Simulation summary

PBEsol, quasi-harmonic to first order, at constant pressure, with the electrons' part, if any predicts that Ho2CoGe6 [Amm2, #38] has a molar heat capacity Cp at 300 K using the PBEsol functional of 220.5 J/(mol K).
PBEsol, quasi-harmonic to first order, at constant pressure, with the electrons' part, if any predicts that Tl2ThSnTe4 [C2/m, #12] has a molar heat capacity Cp at 300 K using the PBEsol functional of 202.4 J/(mol K).